DFT results

Gd1 Na1 O6 Ti2 (Cmc2₁); derived from displacements and Berry phases for the dielectric response (r2SCAN); mean polar phonon frequency: 151 1/cm